La₂PAs (P4/mmm, No. 123); PET-OMat-S (machine-learned potential); volume of the unit cell: 114.8 Å³; number of formula units Z: 1
Ti2Sn3 (Fdd2); r²SCAN; volume of the unit cell: 856.9 Å³; number of atoms in the cell: 40